First-principles data

- O₇SSn₄ [R3]: r²SCAN density 7.074 g/cm³, mean distance to the nearest neighbour 2.119 Å, lattice constant a 7.589 Å, lattice constant c 8.739 Å, mean distance from O to its 3 nearest neighbours 2.129 Å, mean distance from S to its 3 nearest neighbours 2.392 Å
- non-crystalline Ge–Si–Te (20 at.% Ge, 13 at.% Si and 67 at.% Te): r2SCAN+rVV10 (remark: a learned potential made the glass) density 4.958 g/cm³, Young's modulus 18.836 GPa, mean coordination 2.667, mean bond length 2.620 Å, formation energy 0.043 eV/atom
- Ir₄NbSb₄Sc₂V [I-4]: r²SCAN density 10.35 g/cm³, energy above competing phases -5 meV/atom, cohesive energy 5.69 eV/atom
- CsS₂Sb [P2₁/c]: r2SCAN+rVV10 density 4.12 g/cm³, energy above competing phases -24 meV/atom, cohesive energy 3.32 eV/atom